## Li2ZnO2 (Pna21)
r²SCAN results
volume of the conventional unit cell (20 atoms): 186.0 Å³

## Mg4Sc4ZnNi (No. 65)
BEEF-vdW results
volume of the conventional unit cell: 418.9 Å³
number of atoms in the cell: 20

## Cs2TiClBr5 (No. 107)
PET-OMat-S+D3(BJ) (machine-learned potential) results
volume of the conventional unit cell (18 atoms): 604.3 Å³

## RuPtNiAl3 (No. 99)
GGA-PBEsol results
volume of the conventional unit cell (6 atoms): 78.39 Å³
volume per atom: 13.07 Å³

## HfZrSn2Se8 (No. 5)
GGA-PBEsol results
volume of the conventional unit cell: 723.6 Å³
number of formula units Z: 2

## PtIn3Ga (No. 12)
r²SCAN results
volume of the conventional unit cell: 452.6 Å³
number of atoms in the cell: 20
volume per atom: 22.63 Å³

## Cd2Os(CN)6 (No. 148)
r²SCAN results
volume of the conventional unit cell (hexagonal axes, 45 atoms): 838.8 Å³

## CdZnF5 (C2/c)
r²SCAN results
volume of the conventional unit cell: 383.3 Å³
number of atoms in the cell: 28

## Ti (Im-3m)
r²SCAN results
volume of the conventional unit cell: 34.44 Å³
number of atoms in the cell: 2

## YZrSn2 (No. 6)
r²SCAN results
volume of the conventional unit cell: 100.6 Å³
number of formula units Z: 1
volume per atom: 25.14 Å³

## MgLaAu2Zn2 (P-3m1)
r²SCAN results
volume of the conventional unit cell (6 atoms): 122.7 Å³

## TaW3Ag (No. 8)
EAM (force field) results
volume of the conventional unit cell (Z = 2): 169.5 Å³

## Cu7Au (P-6m2)
GFN1-xTB (tight binding) results
volume of the conventional unit cell (Z = 1): 116.5 Å³
volume per atom: 14.57 Å³

## MgAg2Al2 (No. 12)
PET-MAD-S 1.6 (machine-learned potential) results
volume of the conventional unit cell (Z = 2): 174.5 Å³

## Nd2(CN2)NCl (No. 65)
r2SCAN+rVV10 results
volume of the conventional unit cell: 478.5 Å³
number of atoms in the cell: 28
volume per atom: 17.09 Å³

## ZrGeO4 (I41/a)
r²SCAN results
volume of the conventional unit cell: 253.4 Å³
number of atoms in the cell: 24